DFT results

Task: estimate the HSE result for V4CoTiHf2Ge4 (Amm2).
Answer: unit cell volume 369.7 Å³ and number of formula units Z 2

Task: estimate the r²SCAN result for Hf3Ta3Ti2 (Immm).
Answer: unit cell volume 308.4 Å³ and number of formula units Z 2

Q: What does GGA-PBE give for PtTa (Cmcm)?
A: The unit cell volume is 135.0 Å³, the number of formula units Z is 4 and the volume per atom is 16.87 Å³.

Task: estimate the r²SCAN result for RuFe3Nb2 (P6_3/mmc).
Answer: unit cell volume (12 atoms) 169.6 Å³

Task: estimate the MS-B86bl result for PbHf2 (I4/mcm).
Answer: unit cell volume 273.8 Å³ and number of formula units Z 4

Task: estimate the r²SCAN result for Ba7Fe7F34 (C2/m).
Answer: unit cell volume (Z = 2) 1453 Å³ and volume per atom 15.14 Å³

Task: estimate the r²SCAN result for Ni6Au2NS (R-3m).
Answer: unit cell volume (hexagonal axes, 30 atoms) 366.9 Å³ and volume per atom 12.23 Å³

Task: estimate the GGA-PBEsol result for YKS2 (R-3m).
Answer: unit cell volume (hexagonal axes, 12 atoms) 300.4 Å³

Task: estimate the r2SCAN+D3(BJ)-ATM result for LuZnPO (R-3m).
Answer: unit cell volume (hexagonal axes, Z = 6) 373.7 Å³ and volume per atom 15.57 Å³

Q: What does HSE give for Zr2C (P-31m)?
A: The unit cell volume (9 atoms) is 151.4 Å³.

Task: estimate the r2SCAN+rVV10 result for Ta5S (P4/nmm).
Answer: unit cell volume 209.2 Å³ and number of formula units Z 2

Task: estimate the GGA-PBE result for Fe2Mn4B (Fd-3m).
Answer: unit cell volume (112 atoms) 1206 Å³

Q: What does GGA-PBE give for VGaSr2O6 (Fm-3m)?
A: The unit cell volume (Z = 4) is 475.9 Å³.

Q: What does r²SCAN give for CuAl8 (I4/mmm)?
A: The unit cell volume is 275.9 Å³, the number of formula units Z is 2 and the volume per atom is 15.33 Å³.

Q: What does r2SCAN+rVV10 give for K4Pr2Se3S4 (P2)?
A: The unit cell volume (13 atoms) is 373.8 Å³.

Q: What does MACE-MPA-0 (machine-learned potential) give for TiCo6Ge6 (P6/mmm)?
A: The unit cell volume is 170.9 Å³ and the number of formula units Z is 1.

Q: What does LDA give for AlGa3N2As2 (Cmm2)?
A: The unit cell volume (16 atoms) is 253.1 Å³.

Task: estimate the GGA-PBEsol result for SnNi2U2 (P4/mbm).
Answer: unit cell volume (10 atoms) 179.0 Å³

Task: estimate the MACE-MPA-0 (machine-learned potential) result for Pd3PtGe2Si2 (Pm).
Answer: unit cell volume (8 atoms) 125.3 Å³

Task: estimate the r²SCAN result for Ba4CoOs2O12 (R-3m).
Answer: unit cell volume (hexagonal axes, 57 atoms) 774.1 Å³ and volume per atom 13.58 Å³

Q: What does r2SCAN+rVV10 give for OsLa6I10 (P-1)?
A: The unit cell volume is 709.8 Å³ and the number of atoms in the cell is 17.

Q: What does HISS give for CoPSe (Pmn2_1)?
A: The unit cell volume (Z = 2) is 87.83 Å³.

Q: What does r²SCAN give for Ta2BaNa2O7 (I4/mmm)?
A: The unit cell volume (Z = 2) is 327.4 Å³ and the volume per atom is 13.64 Å³.

Q: What does PBE+D3(BJ) give for TiSeTe (R3m)?
A: The unit cell volume (hexagonal axes) is 212.6 Å³ and the number of atoms in the cell is 9.